DFT results

compound & space group & system & theory & remark & result \\
\hline
monoclinic Ge2SeTe & Cm, #8 & -1.5% (001) biaxial strain & HSE06 & - & lattice parameter a 7.430 Å; cell length b 3.998 Å; lattice constant c 7.056 Å; crystallographic density Dx 5.852 g/cc; mean NN distance 2.676 Å; strain along the (001) plane normal 1.286 % \\
MnTe(10-10) deposited on BaTe2(112) & - & - & r2SCAN+rVV10 with HSE06 band edges & - & Ev(film) - Ev(substrate) 0.11 eV; Ec(film) - Ec(substrate) 0.10 eV \\
monoclinic Zn3LaGe2 & C2/m, #12 & - & r2SCAN & - & ΔHf -0.36 eV atom⁻¹ \\
tetragonal GaInCuAgTe4 & I-4, #82 & - & r2SCAN+rVV10 & - & Ga c-axis RMS displacement at 298 K 0.113 Å; Ga RMS displacement ⊥ c at 298 K 0.120 Å; Te c-axis RMS displacement at 298 K 0.119 Å; Te RMS displacement ⊥ c at 298 K 0.116 Å \\
monoclinic ThYbSi2O7 & C2, #5 & - & HSE06 & - & calculated minimum vertical gap between the valence and conduction bands 1.80 eV; calculated Eg (with SOC) 1.20 eV; calculated direct gap Eg,dir with spin-orbit coupling included 1.22 eV \\
orthorhombic Ag3Ni5 & Pmm2, #25 & - & r2SCAN & - & crystallographic density Dx 9.775 g/cc; mean NN distance 2.525 Å; lattice parameter a 2.673 Å; cell length b 8.546 Å; lattice constant c 4.590 Å; Ni-site bond length averaged over the 12 nearest neighbours 2.632 Å \\
ZrPN3 & C2/c & holes & r2SCAN with spin–orbit coupling & - & Seebeck coefficient at 600 K and a carrier concentration of 1e+18 cm⁻³ 663 uV/K; Seebeck coefficient at 600 K and a carrier concentration of 1e+19 cm⁻³ 465 uV/K; Seebeck coefficient at 600 K and a carrier concentration of 1e+20 cm⁻³ 272 uV/K; Seebeck coefficient at 600 K and a carrier concentration of 1e+21 cm⁻³ 113 uV/K \\
monoclinic V2Zn4O9 & P2_1, #4 & Va_{Zn}, Wyckoff site 2a, (x, y, z) = (0.26, 0.38, 0.74), atomic chemical potentials minimizing the defect formation energy & r2SCAN with HSE06 band edges & further charges may be stable & E_form (EF at midgap) 2.18 eV \\
HfSi/Ga2AsSb(001) interface & - & - & r2SCAN & - & specific interfacial energy 0.66 J/m² \\
La4RuSi & C2/c & - & r2SCAN & - & ⟨V_Bader⟩(La) 28.8 Å3; ⟨V_Bader⟩(Ru) 26.1 Å3; ⟨V_Bader⟩(Si) 35.0 Å3 \\
trigonal Gd2PCl2 & P-3m1, #164 & - & r2SCAN+rVV10 & - & principal EFG component Vzz at the Gd site 1.93 ×10²¹ V/m²; ηQ(Gd) 0.22; Gd quadrupolar coupling magnitude 59.2 MHz; highest nuclear quadrupole resonance frequency of gadolinium 29.8 MHz; principal EFG component Vzz at the P site 0.36 ×10²¹ V/m²; ηQ(P) 0.33 \\
tetragonal Fe5SiB2 (103) & I4/mcm, #140 & - & r2SCAN & - & surface energy 2.48 J/m² \\
rhombohedral Zn4TlSb3O12 & R3, #146 & 121Sb Mössbauer resonance & r2SCAN & - & δIS (Sb, rel. to InSb) 7.72 mm/s; electric quadrupole interaction parameter eQV_zz for antimony 2.20 mm/s; principal EFG component Vzz at the Sb site -5.02 ×10²¹ V/m²; ηQ(Sb) 0.76 \\
monoclinic MnCd2SbO6 & C2/m, #12 & - & HSE06 & - & calculated energy band gap 2.99 eV \\
rhombohedral Sr2NaRbBr6 & R3, #146 & - & r2SCAN+rVV10 & - & ΔE_hull 72 meV atom⁻¹; cohesive energy (E_coh) 3.64 eV atom⁻¹; crystallographic density Dx 3.46 g/cc \\
hexagonal Al2CaP2 & P6_3/mmc, #194 & T = 600 K & r2SCAN & - & median mean free path of heat-carrying phonons 17 nm; median speed of heat-carrying phonons 3.7 km/s; median phonon lifetime (heat-carrying modes) 5.0 ps \\